formula & symmetry & functional & theoretical E$_g$ [eV] \\
\hline
B4AlP3As2 & R3m & SCAN+rVV10 & 0.37 \\
GaGeSe & R$\bar{3}$m & GW (G₀W₀@r²SCAN) & 1.16 \\
Hf2N2S & P-3m1 & DFT-HSE06 & 1.73 \\
AuSi & C2/m & DFT-HSE06 & 0.00 \\